(1 0 0) HfRhGa surface (Pnma) / r2SCAN meta-GGA / surface energy γ 1.90 J m-2
Cs3InO3 (C2/m) / r2SCAN+rVV10 / average Bader charge of Cs 0.80 e / average Bader charge of In 1.66 e / average Bader charge of O -1.35 e
LaAl0.75Y0.25O3/LaGa0.5Sc0.5O3 on SrTiO3(001) / a dielectric-dependent hybrid+SOC (remark: this method failed a lab check: barrier for electrons) / E_c(LaGa0.5Sc0.5O3) - E_c(LaAl0.75Y0.25O3) 0.327 eV
Li2Mo3Se3S (P1) / r2SCAN+rVV10 / net magnetization 0.00 Bohr magnetons per atom
Mg3Ga2 (P4/mbm) / r2SCAN meta-GGA / zz component of the Ga electric-field-gradient tensor in its principal axis system 4.68 ×10²¹ V/m² / EFG asymmetry (Ga) 0.55 / magnitude of the Ga quadrupole coupling constant 19.3 MHz / highest Ga NQR frequency 10.1 MHz
(1 0 0) Cd2Hg2ZnSe5 surface (I-4m2), 4.2 Å thick layer / r2SCAN+rVV10 (remark: doubtful: it includes the strain energy of another functional's geometry) / surface energy γ 0.34 J m-2
PdCr(NH3)4O4 (I41/amd) / r2SCAN+rVV10 / energy above the convex hull 60 meV atom⁻¹ / cohesive energy E_c 3.79 eV per atom / mass density 2.42 g/cm^3
Hf2SnS2Se4 (P3m1), ε_biax = +3% in the (0001) plane / optB88-vdW / cell volume per atom 25.8 A^3/atom
Sr2AgIn6 (C2/m) / r2SCAN meta-GGA / real part ε_1 of the complex permittivity for 633 nm light -11 / optical dielectric constant (imaginary part, 633 nm) 19
Cr4Ge2CN (P-3m1) / r2SCAN meta-GGA / bulk modulus B_0 158 GPa
PbVO(PO4) (P-1) / r2SCAN+U / energy above the convex hull 4 meV atom⁻¹ / mass density 5.94 g/cm^3 / formation energy E_f calculated with spin–orbit coupling (SOC) -2.298 eV per atom
tetragonal GeO2 (100)/rhombohedral CdCN2 (01-12) interface / r2SCAN+rVV10 with HSE06 band edges / E_v(GeO2) - E_v(CdCN2) -2.02 eV / E_c(GeO2) - E_c(CdCN2) -1.87 eV
Ge2Bi2S2Te3 (R3m) / r2SCAN+rVV10 / cell length a 4.127 Å / cell length c 51.76 Å
Sc2Cr4Ga3N3 (C2/c) / r2SCAN meta-GGA / energy above the convex hull 99 meV atom⁻¹ / cohesive energy E_c 4.58 eV per atom / mass density 5.95 g/cm^3
Cs5F4Cl (C2/m) / PET-MAD-S 1.6 (machine-learned potential) / G_VRH 9.13 GPa / Hill-averaged Young's modulus 23.71 GPa / Poisson's ratio (Hill) 0.298 / longitudinal wave velocity of the polycrystalline aggregate 2.713 km/s / shear sound speed (polycrystalline) 1.456 km/s / Debye temperature derived from elastic moduli 155.9 K
Y4CuIn (P21/m) / DFT-LDA / density of states N(E) averaged over approximately E_F ± 0.4 eV 1.072 states/eV per atom
La3Pd3Al (Cmcm) / r2SCAN meta-GGA / PDOS(E_F) of lanthanum 5d orbitals per eV per atom of La 1.02 / PDOS(E_F) of lanthanum 4f orbitals per eV per atom of La 0.095 / PDOS(E_F) of palladium 4d orbitals per eV per atom of Pd 0.20 / PDOS(E_F) of aluminum 3p orbitals per eV per atom of Al 0.94
Ba2MgIn4Al3 (P-4m2) / r2SCAN meta-GGA / product of resistivity and electron mean free path along the least favourable axis 91.0 ×10⁻¹⁶ Ω m²
K2CeO3 (C2/m) / r2SCAN meta-GGA / 3p-projected electron count per K site in the occupied bands 6.0 / centre of gravity of the occupied K 3p states with respect to the top of the valence band -12.04 eV / 5d-projected electron count per Ce site in the occupied bands 1.5 / centre of gravity of the occupied Ce 5d states with respect to the top of the valence band -1.66 eV / 4f-projected electron count per Ce site in the occupied bands 0.9 / centre of gravity of the occupied Ce 4f states with respect to the top of the valence band -0.53 eV
ordered Ge0.125Si0.875 (P-43m) / r2SCAN meta-GGA / VB1–VB2 splitting 0.00 eV
PuWB3 (P21/m) / r2SCAN meta-GGA / average QTAIM atomic volume of Pu 17.9 Å3 / average QTAIM atomic volume of W 13.7 Å3 / average QTAIM atomic volume of B 8.5 Å3
Sc4Ga2Ge3O15 (Cc) / HSE06 hybrid DFT (remark: doubtful: it includes the strain energy of another functional's geometry) / energy relative to the composition-weighted average of Sc2GeO5 and Ga2GeO5 in their C2/c forms 15.09 meV atom⁻¹
Ba2NbO4 (I4/mmm), (101) surface, ending in half a plane of O over Ba / r2SCAN meta-GGA / surface energy γ 0.90 J m-2
Zr2IrPd (Amm2) / r2SCAN meta-GGA / L* 77 / color coordinate a* 2 / b* coordinate in CIELAB colour space 2 / C*_ab 3
amorphous Si0.8Mg0.2O1.8 on 4H-SiC / dielectric-dependent PBE0 (remark: a learned potential made the glass) / computed band-gap energy of the gate insulator 8.707 eV
zinc blende MgSe, ε_biax = +2% in the (110) plane / DFT-LDA / total energy per atom referenced to zero strain 4.724 meV atom⁻¹ / average in-plane stress (tensile positive) 1.610 GPa
Na2BaPbSb2 (Pmc21) / r2SCAN+rVV10 / energy above the convex hull 29 meV atom⁻¹ / cohesive energy E_c 2.87 eV per atom / mass density 5.34 g/cm^3 / formation energy E_f calculated with spin–orbit coupling (SOC) -0.671 eV per atom
TbCd2 (P6/mmm) / r2SCAN meta-GGA / Cd–Cd nearest-neighbor distance 2.83 Å / Tb–Cd nearest-neighbor distance 3.33 Å
Mg2NiPdGe2 (Ibam) / r2SCAN meta-GGA / DOS at E_F 0.50 per eV per atom
Co2NiSb6 (P-31m) / r2SCAN meta-GGA / reflectance at 450 nm 63 % / reflectance at 550 nm 62 % / reflectance at 633 nm 63 % / reflectance at 650 nm 63 %
CaZn2Ga (Amm2) / r2SCAN meta-GGA / real part ε_1 of the complex permittivity for 633 nm light -9.2 / optical dielectric constant (imaginary part, 633 nm) 23
ordered Ge0.125Si0.875O2 (P3121) / GW (G0W0@r2SCAN) / QP renormalization factor Z_VBM 0.82 / Z factor at the conduction band edge 0.87 / computed E_g^SOC 9.26 eV